DFT results

- Zr5In3 [Fmmm]: r²SCAN E above hull 66 meV/atom, atomisation energy per atom 4.76 eV per atom, D(EF) 0.81 per eV per atom, bare Sommerfeld coefficient 15.20 mJ/(mol K²), density 7.44 g/cm³
- tetragonal CaMgAu2Ga [I-4m2, No. 119]: r²SCAN E above hull 69 meV/atom, atomisation energy per atom 3.34 eV per atom, D(EF) 0.47 per eV per atom, bare Sommerfeld coefficient 5.60 mJ/(mol K²), density 8.32 g/cm³, formation energy with SOC -0.659 eV per atom
- rhombohedral SrSnSe2 [R-3m, No. 166]: PET-OMAD-S (machine-learned potential) frequency of the lowest Γ-point optical mode (negative values denote imaginary frequencies) 58.86 cm^-1, αV/3 (300 K) 17.34 ppm/°C, Grüneisen constant γ at 300 K 1.768, constant-pressure heat capacity (Cp) at 300 K 100.32 J/(mol K), S_298.15 179.72 J/(mol K)
- orthorhombic Hf4TiMo [Amm2, No. 38], at a pressure of 4 GPa: PBEsol+DMFT Sommerfeld coefficient γ 17.826 mJ/(mol K²)
- orthorhombic MgBe2Se3 [Cmc21, No. 36]: r2SCAN, harmonic ratio of upper to lower edge energy of the lowest-energy phonon gap with the r2SCAN meta-GGA (taken as 1 if gapless) 1.26, zero-point vibrational energy (ZPVE) from the r2SCAN meta-GGA 50.4 meV/atom, DFT (r2SCAN) vibrational entropy at T = 298 K 152.4 J/(mol K)
- anti-CdCl2-type caesium oxide (Cs2O): r2SCAN+rVV10 heat capacity Cv at 50 K 41.1 J/(mol K), heat capacity Cv at 100 K 58.5 J/(mol K), heat capacity Cv at 200 K 69.3 J/(mol K), heat capacity Cv at 298 K 72.3 J/(mol K), heat capacity Cv at 600 K 74.1 J/(mol K), heat capacity Cv at 1000 K 74.7 J/(mol K) [experiment: heat capacity = 76 J/(mol K) (298 K)]
- hexagonal CoMoAs2 [P63/mmc, No. 194]: PBEsol+DMFT Sommerfeld coefficient γ 6.388 mJ/(mol K²)
- BaInCrF6 [P3m1]: r2SCAN+U heat capacity Cv at 50 K 64.8 J/(mol K), heat capacity Cv at 100 K 118.8 J/(mol K), heat capacity Cv at 200 K 173.7 J/(mol K), heat capacity Cv at 298 K 196.2 J/(mol K), heat capacity Cv at 600 K 216.9 J/(mol K), heat capacity Cv at 1000 K 221.4 J/(mol K)
- amorphous P5Te49Se46: r2SCAN+rVV10 (remark: a learned potential made the glass) S_vib(300 K) 5.70 k_B per atom, phonon zero-point energy 21.3 meV/atom
- Zr4RuZn3 [P4/mmm]: r²SCAN E above hull 16 meV/atom, atomisation energy per atom 4.59 eV per atom, D(EF) 0.31 per eV per atom, bare Sommerfeld coefficient 5.84 mJ/(mol K²), density 7.60 g/cm³
- hexagonal VFeSb [P63/mmc, No. 194], under uniaxial strain of +3% in the [1-100] direction, other dimensions fixed: PBEsol+DMFT Sommerfeld coefficient γ 19.245 mJ/(mol K²)
- monoclinic FeNbS5 [P21/m, No. 11]: r2SCAN+rVV10 heat capacity Cv at 50 K 28.7 J/(mol K), heat capacity Cv at 100 K 79.1 J/(mol K), heat capacity Cv at 200 K 135.1 J/(mol K), heat capacity Cv at 298 K 154.0 J/(mol K), heat capacity Cv at 600 K 169.4 J/(mol K), heat capacity Cv at 1000 K 172.9 J/(mol K)
- Cu9Ga4 (Ga → Al substitution at 3 of 16 Ga sites): r²SCAN ΔV/V on formation from the elements -8.84 %, formation energy (E_form) -0.139 eV/atom, energy with respect to the most stable combination of other phases 0.0000065 eV/atom
- MgTe [F-43m]: PBEsol, quasi-harmonic to first order, at constant pressure, with the electrons' part, if any PBEsol specific heat at constant pressure at 300 K 47.0 J/(mol K)
- trigonal LiBa3Mo2O9 [P-3m1, No. 164]: r2SCAN+U E above hull 6 meV/atom, D(EF) 0.07 per eV per atom, bare Sommerfeld coefficient 2.4 mJ/(mol K²), density 6.18 g/cm³
- tetragonal Ca3AgSn12 [P4/mmm, No. 123]: r²SCAN E above hull 122 meV/atom, atomisation energy per atom 3.20 eV per atom, D(EF) 0.37 per eV per atom, bare Sommerfeld coefficient 13.9 mJ/(mol K²), density 6.52 g/cm³, formation energy with SOC -0.187 eV per atom
- tetragonal Ta3Te2 [I4/mmm, No. 139]: first-order quasi-harmonic phonons in HSE06+D3 (with r2SCAN's k-mesh correction) (remark: relaxed again to a c axis 8% shorter than its try's) αL (directional avg., 300 K, HSE06) 7.9 ppm/°C, linear expansion coefficient α averaged over 300–1000 K with the HSE06 hybrid functional 8.1 ppm/°C, HSE06-calculated mean Grüneisen constant at 300 K 1.09, rate of pressure rise with temperature at constant volume (HSE06, 300 K) 2.13 MPa/K, Cp(300 K) from HSE06 122.5 J/(mol K)
- cubic Laves phase NbBe2: r²SCAN E above hull 20 meV/atom, atomisation energy per atom 4.89 eV per atom, D(EF) 0.46 per eV per atom, bare Sommerfeld coefficient 3.27 mJ/(mol K²), density 5.29 g/cm³ [experiment: density = 5.279 g/cm³ (X-ray density)]
- rhombohedral Ca5Pu3N8 [R-3m, No. 166]: r²SCAN E above hull 2 meV/atom, atomisation energy per atom 5.01 eV per atom, D(EF) 0.15 per eV per atom, bare Sommerfeld coefficient 5.4 mJ/(mol K²), density 7.33 g/cm³, formation energy with SOC -1.406 eV per atom
- a-SiO2-MgO (molar ratio 64:36): r2SCAN+rVV10 (remark: a learned potential made the glass) S_vib(300 K) 1.77 k_B per atom, phonon zero-point energy 95.6 meV/atom
- WC-type VN [P-6m2]: r2SCAN, quasi-harmonic to first order, at constant pressure, with the electrons' part, if any Cp(300 K) from r2SCAN 33.4 J/(mol K) [experiment: VN (Fm-3m): heat capacity = 9.08 cal/(mol K) (298.15 K, low-temperature calorimetry)]
- tetragonal V5Pt3 [P-4m2, No. 115]: PBEsol+DMFT Sommerfeld coefficient γ 49.368 mJ/(mol K²)
- cubic Cu6NiGeS8 [F-43m, No. 216]: r²SCAN E above hull 12 meV/atom, atomisation energy per atom 3.85 eV per atom, D(EF) 0.70 per eV per atom, bare Sommerfeld coefficient 26.4 mJ/(mol K²), density 4.57 g/cm³
- cubic VW [Fd-3m, No. 227]: PBEsol+DMFT Sommerfeld coefficient γ 5.722 mJ/(mol K²)
- Hf3CrAl2C2 [P3m1]: PBEsol+DMFT Sommerfeld coefficient γ 14.424 mJ/(mol K²)
- trigonal NbWSi2C4 [P3m1, No. 156]: PBEsol+DMFT Sommerfeld coefficient γ 6.336 mJ/(mol K²)
- rhombohedral Ca3Ni7Si2 [R-3m, No. 166]: r²SCAN E above hull 21 meV/atom, atomisation energy per atom 4.39 eV per atom, D(EF) 0.46 per eV per atom, bare Sommerfeld coefficient 13.1 mJ/(mol K²), density 5.57 g/cm³
- amorphous Hf90Al5Si5 oxynitride with 50% N: r2SCAN+rVV10 (remark: a learned potential made the glass) S_vib(300 K) 2.41 k_B per atom, phonon zero-point energy 70.6 meV/atom
- monoclinic Ba2(O2)F2 [C2/m, No. 12]: r²SCAN S_vib at 50 K 21.6 J/(mol K), S_vib at 100 K 64.8 J/(mol K), S_vib at 200 K 138.6 J/(mol K), S_vib at 298 K 190.2 J/(mol K), S_vib at 600 K 288.0 J/(mol K), S_vib at 1000 K 363.0 J/(mol K)
- InGa2 [R-3m]: PET-MAD, harmonic, on a structure that the potential relaxed and DFT didn't upper edge divided by lower edge of the lowest-frequency gap in the phonon spectrum computed with a machine-learning force field (1 without a gap) 1.16, zero-point energy from a machine-learned potential 19.7 meV/atom, S_vib (298 K, MLIP) 139.8 J/(mol K)
- hexagonal MoNiP2 [P63/mmc, No. 194]: r²SCAN E above hull 0.0 meV/atom, atomisation energy per atom 4.89 eV per atom, D(EF) 0.26 per eV per atom, bare Sommerfeld coefficient 2.40 mJ/(mol K²), density 6.72 g/cm³
- CeRh3 [Pm-3m]: r²SCAN λ 0.32, Σλ_ν/λ for the three lowest phonon branches (ν = 1–3) 34 %, superconducting Tc 0.00 K, superconducting Tc from anisotropic theory 0.12 K, electronic specific heat coefficient γ including electron-phonon enhancement 9.8 mJ/(K² mol of formula units), N(EF) for both spins 0.78 per eV per atom [experiment: Sommerfeld coefficient = 14 mJ/(mol K²) (extrapolated from above 6.5 K)]